First-principles data

Q: What does r²SCAN give for CoRhSi (P4/nmm)?
A: The permittivity at 633 nm (ε1) is 5.7 and the permittivity at 633 nm (ε2) is 18.

Q: What does r²SCAN give for Zr2Cu3Al (No. 194)?
A: The permittivity at 633 nm (ε1) is -5.8 and the permittivity at 633 nm (ε2) is 20.

Task: estimate the r²SCAN result for BiPd6O8 (Fm-3m).
Answer: permittivity at 633 nm (ε1) 9.1 and permittivity at 633 nm (ε2) 6.9

Task: estimate the r²SCAN result for TiNbSn2Sb2 (No. 99).
Answer: permittivity at 633 nm (ε1) 19 and permittivity at 633 nm (ε2) 23

Task: estimate the r²SCAN result for TlAgCd2F8 (No. 47).
Answer: permittivity at 633 nm (ε1) 2.9 and permittivity at 633 nm (ε2) 0.19

Q: What does r²SCAN give for BaPtSi3 (No. 107)?
A: The permittivity at 633 nm (ε1) is -0.71 and the permittivity at 633 nm (ε2) is 11.

Q: What does r²SCAN give for TiPtAl (P-62m)?
A: The permittivity at 633 nm (ε1) is -0.35 and the permittivity at 633 nm (ε2) is 27.

Q: What does r²SCAN give for Y2RuGa3 (No. 194)?
A: The permittivity at 633 nm (ε1) is 3.1 and the permittivity at 633 nm (ε2) is 20.

Task: estimate the r²SCAN result for La2W2C3 (C2/m).
Answer: permittivity at 633 nm (ε1) -1.7 and permittivity at 633 nm (ε2) 14

Q: What does r²SCAN give for BaCuP2 (No. 10)?
A: The permittivity at 633 nm (ε1) is 3.7 and the permittivity at 633 nm (ε2) is 6.2.

Q: What does r²SCAN give for CaY2Ni4Ga2 (No. 12)?
A: The permittivity at 633 nm (ε1) is -3.2 and the permittivity at 633 nm (ε2) is 15.

Q: What does r²SCAN give for TaNbNi (No. 46)?
A: The permittivity at 633 nm (ε1) is -4.2 and the permittivity at 633 nm (ε2) is 27.